{"formula": "CoMnFeO4", "sg": "P4122", "xc": "HSE06", "sizes of the largest moments within atomic spheres (Fe) [μB]": 4.01, "sizes of the largest moments within atomic spheres (Mn) [μB]": 3.35, "sizes of the largest moments within atomic spheres (Co) [μB]": 2.48, "sizes of the largest moments within atomic spheres (O) [μB]": 0.14}
{"formula": "Sr4MnSn3O12", "sg": "Im-3m", "xc": "HSE06", "sizes of the largest moments within atomic spheres (Mn) [μB]": 2.67}